Computed values

compound, space group, theory, average partial charge on calcium by Bader partitioning [e], average partial charge on silver by Bader partitioning [e], average partial charge on gold by Bader partitioning [e]
Ca3AgAu4, P4/mmm, DFT (r2SCAN), 1.40, 0.01, -1.05